First-principles data

compound  space group  theory  cell volume (Z = 1) [Å³]
tetragonal intermetallic Hf4CoMg  P4/mmm, No. 123  PET-OMat-S (machine-learned potential)  121.6